1. tetragonal Ni9NbY2 (space group P4/mmm): r2SCAN distance to the convex hull 120 meV atom⁻¹, E_coh 4.92 eV atom⁻¹, density of states at the Fermi level 0.23 per eV per atom, unrenormalised electronic heat capacity coefficient 6.4 mJ/(mol K²), theoretical density 8.32 g cm⁻³
2. hexagonal AuNb4SiC2 (space group P-6m2): r2SCAN distance to the convex hull 100 meV atom⁻¹, E_coh 6.66 eV atom⁻¹, density of states at the Fermi level 0.48 per eV per atom, unrenormalised electronic heat capacity coefficient 9.04 mJ/(mol K²), theoretical density 8.88 g cm⁻³, formation energy with SOC -0.534 eV atom⁻¹
3. Sr12Au5N2 (space group C2/m): r2SCAN distance to the convex hull 43 meV atom⁻¹, E_coh 3.17 eV atom⁻¹, density of states at the Fermi level 0.39 per eV per atom, unrenormalised electronic heat capacity coefficient 17.3 mJ/(mol K²), theoretical density 5.34 g cm⁻³, formation energy with SOC -0.635 eV atom⁻¹
4. orthorhombic Al4IrBa (space group Pmma): r2SCAN distance to the convex hull 8 meV atom⁻¹, E_coh 4.52 eV atom⁻¹, density of states at the Fermi level 0.35 per eV per atom, unrenormalised electronic heat capacity coefficient 4.92 mJ/(mol K²), theoretical density 5.59 g cm⁻³, formation energy with SOC -0.594 eV atom⁻¹
5. tetragonal Pt9Cr2Hf (space group P4/mmm): r2SCAN distance to the convex hull 1 meV atom⁻¹, E_coh 5.98 eV atom⁻¹, density of states at the Fermi level 0.97 per eV per atom, unrenormalised electronic heat capacity coefficient 27.4 mJ/(mol K²), theoretical density 18.48 g cm⁻³, formation energy with SOC -0.587 eV atom⁻¹
6. orthorhombic La4CO3 (space group Cmmm): r2SCAN distance to the convex hull 7 meV atom⁻¹, E_coh 6.38 eV atom⁻¹, density of states at the Fermi level 0.32 per eV per atom, unrenormalised electronic heat capacity coefficient 6.08 mJ/(mol K²), theoretical density 7.07 g cm⁻³
7. tetragonal CuPd9V2 (space group P4/mmm): r2SCAN distance to the convex hull 6 meV atom⁻¹, E_coh 4.40 eV atom⁻¹, density of states at the Fermi level 1.00 per eV per atom, unrenormalised electronic heat capacity coefficient 28.3 mJ/(mol K²), theoretical density 10.8 g cm⁻³
8. MgMnPt4Ga2 (space group C2/m): r2SCAN distance to the convex hull 58 meV atom⁻¹, E_coh 4.89 eV atom⁻¹, density of states at the Fermi level 0.29 per eV per atom, unrenormalised electronic heat capacity coefficient 5.44 mJ/(mol K²), theoretical density 13.91 g cm⁻³, formation energy with SOC -0.684 eV atom⁻¹
9. Sc2CH2 (space group P-3m1): r2SCAN distance to the convex hull 0.0 meV atom⁻¹, E_coh 4.81 eV atom⁻¹, density of states at the Fermi level 0.10 per eV per atom, unrenormalised electronic heat capacity coefficient 1.20 mJ/(mol K²), theoretical density 3.20 g cm⁻³
10. monoclinic PuBi2AgO8 (space group C2/m): r2SCAN distance to the convex hull 74 meV atom⁻¹, E_coh 4.19 eV atom⁻¹, density of states at the Fermi level 0.07 per eV per atom, unrenormalised electronic heat capacity coefficient 1.9 mJ/(mol K²), theoretical density 8.09 g cm⁻³, formation energy with SOC -1.370 eV atom⁻¹
11. rhombohedral Fe3MgC (space group R-3m): r2SCAN distance to the convex hull 127 meV atom⁻¹, E_coh 4.54 eV atom⁻¹, density of states at the Fermi level 0.32 per eV per atom, unrenormalised electronic heat capacity coefficient 3.75 mJ/(mol K²), theoretical density 5.70 g cm⁻³
12. SrRuZn3 (space group Pm-3m): r2SCAN distance to the convex hull 69 meV atom⁻¹, E_coh 2.63 eV atom⁻¹, density of states at the Fermi level 0.35 per eV per atom, unrenormalised electronic heat capacity coefficient 4.15 mJ/(mol K²), theoretical density 5.81 g cm⁻³
13. monoclinic Rh6GeB3 (space group P2_1/m): r2SCAN distance to the convex hull 47 meV atom⁻¹, E_coh 5.88 eV atom⁻¹, density of states at the Fermi level 0.61 per eV per atom, unrenormalised electronic heat capacity coefficient 14.5 mJ/(mol K²), theoretical density 9.85 g cm⁻³
14. tetragonal Ra3Tl2O6 (space group I4/mmm): r2SCAN distance to the convex hull 0.0 meV atom⁻¹, E_coh 4.18 eV atom⁻¹, density of states at the Fermi level 0.07 per eV per atom, unrenormalised electronic heat capacity coefficient 2.0 mJ/(mol K²), theoretical density 9.18 g cm⁻³, formation energy with SOC -1.841 eV atom⁻¹
15. triclinic Cu2MnTi3P6O24 (space group P1): r2SCAN+U distance to the convex hull 39 meV atom⁻¹, density of states at the Fermi level 0.29 per eV per atom, unrenormalised electronic heat capacity coefficient 24.8 mJ/(mol K²), theoretical density 3.38 g cm⁻³
16. TiNbFeCo (space group F-43m): r2SCAN distance to the convex hull 63 meV atom⁻¹, E_coh 5.29 eV atom⁻¹, density of states at the Fermi level 0.69 per eV per atom, unrenormalised electronic heat capacity coefficient 6.48 mJ/(mol K²), theoretical density 7.62 g cm⁻³